First-principles data

According to DFT-r2SCAN, rhombohedral F6NbSr (R-3m, rhombohedral) has an other spins edge below the valence band top of 5.55 eV and an other spins edge above the conduction band bottom of 0.45 eV.

At the r²SCAN+U+rVV10 level, FrMoCl6 (C2/c) shows an other spins edge below the valence band top of 0.67 eV and an other spins edge above the conduction band bottom of 0.74 eV.

At the r²SCAN+U level, monoclinic lithium cerium tetraphosphate (C2/c, monoclinic) shows an other spins edge below the valence band top of 3.09 eV and an other spins edge above the conduction band bottom of 0.90 eV.

At the r²SCAN+rVV10 level, orthorhombic La3Se6Ti (Cmc2_1, orthorhombic) shows an other spins edge below the valence band top of 1.44 eV and an other spins edge above the conduction band bottom of 0.25 eV.

At the r²SCAN+U level, monoclinic Ca3O12V5 (C2/c, monoclinic) shows an other spins edge below the valence band top of 2.92 eV and an other spins edge above the conduction band bottom of 0.99 eV.

At the DFT-r2SCAN level, monoclinic F6GdK2Rb (C2/m, monoclinic) shows an other spins edge below the valence band top of 0.78 eV and an other spins edge above the conduction band bottom of 0.07 eV.

At the r²SCAN+U level, monoclinic Na4NiO6Rh (C2, monoclinic) shows an other spins edge below the valence band top of 0.22 eV and an other spins edge above the conduction band bottom of 2.11 eV.

At the DFT-r2SCAN level, monoclinic C3Cs4O11Pa (C2/c, monoclinic) shows an other spins edge below the valence band top of 0.11 eV and an other spins edge above the conduction band bottom of 3.61 eV.